Computed values

We ran r2SCAN+rVV10 on glassy In0.07Ge0.09Te0.72S0.12 (remark: a learned potential made the glass; its conductivities tend to be high) and found that its Cahill-Pohl minimum thermal conductivity at 300 K is 0.24 W/(m K), its Cahill-Pohl minimum thermal conductivity at high temperature is 0.24 W/(m K), its longitudinal speed of sound is 2.23 km/s and its transverse speed of sound is 1.21 km/s. We ran r2SCAN+DMFT at 600 K with a fixed double counting, paramagnetic on Nd2Fe15Al2 (R-3m) (remark: 4f levels left out; 4f moments left out) and found that its paramagnet's gap by DMFT is 0.0 eV, its largest instantaneous local moment along one axis by DMFT is 2.23 μB and its paramagnet's largest lasting local moment along one axis by DMFT is 1.48 μB. When the chromium chloride CrCl3 (No. 12) (at 300 K) is calculated with r2SCAN+U+rVV10, the frequency below which heat is carried in 100 nm grains (50%) is 77 cm-1 and the frequency below which heat is carried in 100 nm grains (90%) is 167 cm-1. When CsNH2SO3 (No. 62) is calculated with r2SCAN, the nearest neighbours (N–H) is 1.02 Å, the nearest neighbours (S–O) is 1.46 Å and the nearest neighbours (Cs–O) is 3.06 Å. When C11H13N3O3 (No. 4) is calculated with r2SCAN+rVV10, the calculated band gap is 2.97 eV. When the potassium cobalt oxide K2CoO2 (No. 14) is calculated with r2SCAN+U, the electron density of states mass is 0.74 m_e, the effective density of conduction states at 300 K is 1.6e+19 per cm³, the distance to the next conduction band of its spin is 0.40 eV, the hole mass is 47 m_e, the hole density of states mass is 22 m_e and the effective density of valence states at 300 K is 2.7e+21 per cm³. When the calcium palladium fluoride CaPdF5 (No. 71) is calculated with SevenNet-0 (machine-learned potential) (remark: doubtful: it relaxed to a cell whose proportions differ from the given one's by over 8%; without LO-TO splitting), the highest zone-center phonon is 493 cm-1. When intermetallic Pt3Li2 (No. 164) is calculated with PBEsol, the elastic constant C33 is 196.1 GPa, the elastic constant C44 is 25.01 GPa, the Drude plasma energy (mean over directions) is 7.224 eV, the Drude plasma energy (in the basal plane) is 8.817 eV, the Drude plasma energy (along c) is 1.047 eV and the resistivity times mean free path, ρλ (mean over directions) is 8.817 10⁻¹⁶ Ω m².